Calculated properties

niobium carbide Nb2C (P-3m1, no. 164), (01-11) surface | r2SCAN (remark: on (01−11), next to Nb) | DFT-r2SCAN reaction barrier for H2O dissociation from the adsorbed molecular precursor: 0.14 eV | adsorption energy ΔE_ads of H2O dissociated into neighboring fragments, calculated with r2SCAN: -2.64 eV | ETS for H2O dissociation in r2SCAN: -0.646 eV